Simulation summary

RbMgAsCl₆ (P312) / r2SCAN+rVV10 / ab-plane hole mass 20 m₀ / hole effective mass along the c axis 37 m₀
ZrVNi₄Ga₂ (P4/mmm) / PET-OMat-S (machine-learned potential) / E_mix (ref. VNi₂Ga and ZrNi₂Ga, both Fm3̄m) -7.046 meV atom⁻¹